Calculated properties

Within PBEsol, WMoRhCo₅ (No. 38) is found to have a unit cell volume of 185.9 Å³ and a number of atoms in the cell of 16.